Calculated properties

vdW-DF2 run on beta-PbO (Pbcm) finished: cell volume (Z = 4) = 180.7 Å³
r2SCAN run on Ba₂FeRuO₆ (barium iron ruthenium oxide) (P6₃mc) finished: cell volume = 272.6 Å³, number of atoms in the cell = 20
PBEsol run on Ti₄InPbN₂ (titanium indium lead nitride) (P-6m2) finished: unit cell volume (Z = 1) = 115.9 Å³, volume per atom = 14.48 Å³
GFN1-xTB (tight binding) run on Pt₂SSe₃ (P2/m) (remark: doubtful: this method may have relaxed the cell to another structure than the given one) finished: volume of the conventional unit cell = 222.6 Å³, number of atoms in the cell = 12, volume per atom = 18.55 Å³
PBE run on Y₆C₃I₇ (Cm) finished: unit cell volume (Z = 2) = 962.2 Å³
PET-OMat-S (machine-learned potential) run on intermetallic Y₃Ru₂In (P4/mmm) finished: volume of the conventional unit cell (6 atoms) = 133.1 Å³, volume per atom = 22.18 Å³
SCAN run on IrAl2 (Fm-3m) finished: unit cell volume = 197.0 Å³, number of atoms in the cell = 12
PET-OMAD-S (machine-learned potential) run on SrMg₂ Laves phase finished: unit cell volume (12 atoms) = 365.1 Å³
PBEsol run on InAl₅Sb₆ (indium aluminum antimonide) (Pm) finished: conventional cell volume (Z = 1) = 361.6 Å³
OFR2 run on AgHg₂AlS₄ (silver mercury aluminum sulfide) (I-42m) finished: cell volume = 371.4 Å³, number of formula units Z = 2
HSE03 run on Cs₂NaGaI₄ (cesium sodium gallium iodide) (P2/m) finished: conventional cell volume = 371.1 Å³, number of formula units Z = 1
r2SCAN+SOC run on Li₃LaAs₂ (lithium lanthanum arsenide) (P-3m1) finished: unit cell volume = 115.6 Å³, number of formula units Z = 1, volume per atom = 19.27 Å³
r2SCAN+rVV10 run on Ni₆AlTe₂ (nickel aluminum telluride) (I4mm) finished: volume of the conventional unit cell = 254.7 Å³, number of atoms in the cell = 18, volume per atom = 14.15 Å³
MACE-MPA-0 (machine-learned potential) run on ZrSiO₄ (P321) finished: conventional cell volume = 249.8 Å³, number of atoms in the cell = 12
BEEF-vdW run on intermetallic Nb₂MoAl₉ (Fmmm) finished: cell volume (48 atoms) = 752.8 Å³
PBEsol run on LiS (P63/mmc) finished: cell volume = 128.1 Å³, number of atoms in the cell = 8, volume per atom = 16.01 Å³